cubic potassium hexabromotellurate, -1% uniaxial strain along [001] by DFT (PBEsol) => CBM effective mass 0.34 m_0
B<sub>2</sub>Mo<sub>3</sub> in P4/mbm by r2SCAN meta-GGA => TCR at 300 K 0.41 % per K, specific electrical resistance at 77 K 2.1 μΩ·cm, ρ<sub>wire</sub> (8 nm, 300 K, best of three axes) 29 μΩ·cm, electronic mean free path λ at T = 300 K weighted by contribution to the current 4.6 nm, Drude scattering time τ at 300 K 6.8 fs, electronic part of the thermal conductivity at 300 K derived from the electrical resistivity via the W–F law 34 W/m-K